Calculated properties

Formula; Space group; Functional; Remark; Result
CoAu₂(CN)₈·8H₂O; P-1; r2SCAN+rVV10 shifted to the HSE06 gap; -; "static refractive index n(0) 1.61; high-frequency dielectric constant 2.59; index of refraction at 589 nm 1.63; birefringence Δn at long wavelengths 0.206; birefringence at 589 nm 0.219; V-number 45"
junction between AgTaₓNb₁₋ₓO₃ (x = 0.75) and Sr₀.₅Ca₀.₅Hf₀.₂₅Sn₀.₇₅O₃, coherently strained to (001)-oriented SrTiO₃; -; a dielectric-dependent hybrid with spin–orbit coupling; this method failed a lab check: barrier for electrons; CBM of the second layer relative to the first layer 1.560 eV
Tl₄O(CO₃); P-1; DFT-r2SCAN; -; "mass density 7.88 g cm⁻³; energy relative to the most stable decomposition products 58 meV atom⁻¹; E_coh 4.02 eV/atom"
Al5P4As; R-3m; DFT-HSE06; -; DOS within ~0.2 eV of EF 0.201 states/eV per atom
HfTiN; Pmn2₁; DFT-r2SCAN; -; ρλ figure of merit along the worst transport axis 24.5 ×10⁻¹⁶ Ω m²
WSi₅C₆; P3m1; DFT-r2SCAN; without LO-TO splitting; highest optical phonon frequency at Γ 906 cm⁻¹
TiVO₄; Pm; r2SCAN+U shifted to the HSE06 gap; -; "static refractive index n(0) 2.30; high-frequency dielectric constant 5.28; index of refraction at 589 nm 2.42; birefringence Δn at long wavelengths 0.180; birefringence at 589 nm 0.213; direct-transition absorption onset at α = 1 × 10⁴ cm⁻¹ 2.81 eV"
Ca₂(O₂)Br₂; C2/m; DFT-HSE06; -; "theoretical smallest direct gap 4.85 eV; theoretical fundamental gap including spin–orbit effects 4.48 eV"
RbZn₁₃; Fm-3c; DFT-r2SCAN; -; theoretical electronic band gap 0.00 eV
Li3PuCl8; R-3m; r2SCAN+rVV10; -; modulus of the Pu atomic spin moment with SO coupling 2.99 μB
Ti₂PdPtCu₂In₂; P-4m2; DFT-r2SCAN; -; density of states at the Fermi level with spin-orbit coupling 0.48 per eV per atom
Rh₂IrGa₄; Cmmm; DFT-r2SCAN; -; "Ga 4p PDOS per atom integrated over occupied states 2.0; occupied Ga 4p band centre relative to EF -4.39 eV"